Calculated properties

Within rev-vdW-DF2, Nb<sub>2</sub>TaSiC<sub>4</sub> (#156) is found to have a volume of the unit cell (8 atoms) of 105.5 Å³.

Within rev-vdW-DF2, Zr<sub>2</sub>TiHfS<sub>8</sub> (#5) is found to have a volume of the unit cell (24 atoms) of 513.6 Å³.

TaBeB (P63/mmc) was studied in r²SCAN, where its volume of the unit cell equals 59.22 Å³ and its number of formula units Z equals 2.

BaZnO2 (P3121) was studied in mBEEF, where its volume of the unit cell equals 204.7 Å³, its number of formula units Z equals 3 and its volume per atom equals 17.06 Å³.

HgBaNa<sub>2</sub>Sb<sub>2</sub> (#26) was studied in r2SCAN+rVV10, where its volume of the unit cell (Z = 2) equals 369.2 Å³.

Within GGA-PBE, Sn<sub>2</sub>Nb (#70) is found to have a volume of the unit cell of 1096 Å³ and a number of formula units Z of 16.

wurtzite ZnTe (#186) was studied in MACE-MPA-0 (machine-learned potential), where its volume of the unit cell (4 atoms) equals 119.7 Å³.

La2ZnSi (Fm-3m) was studied in BLYP, where its volume of the unit cell (16 atoms) equals 442.7 Å³.

Within r2SCAN+rVV10, Rb2Y2TiSe6 (C2/m) is found to have a volume of the unit cell of 665.7 Å³, a number of atoms in the cell of 22 and a volume per atom of 30.26 Å³.

WSiGe<sub>2</sub> (#115) was studied in r²SCAN, where its volume of the unit cell equals 89.51 Å³, its number of atoms in the cell equals 4 and its volume per atom equals 22.38 Å³.

Within GGA-PBE, In<sub>2</sub>Sr<sub>4</sub>PN (#38) is found to have a volume of the unit cell (Z = 2) of 488.5 Å³.

Within GGA-PBE, TaV2Nb3C6 (C2/m) is found to have a volume of the unit cell of 255.0 Å³ and a number of atoms in the cell of 24.

Within PBE+D3(BJ), InB<sub>3</sub>N<sub>4</sub> (#44) is found to have a volume of the unit cell of 183.6 Å³ and a number of atoms in the cell of 16.

Ga<sub>4</sub>InMg<sub>8</sub>Ag<sub>3</sub>Se<sub>16</sub> (#115) was studied in HSEsol, where its volume of the unit cell (Z = 1) equals 825.3 Å³.

Within r²SCAN, Ti3SiC (Pnma) is found to have a volume of the unit cell of 268.6 Å³ and a number of formula units Z of 4.

defect chalcopyrite Ga<sub>2</sub>CdS<sub>4</sub> was studied in PET-MAD-S 1.6 (machine-learned potential), where its volume of the unit cell (14 atoms) equals 319.7 Å³.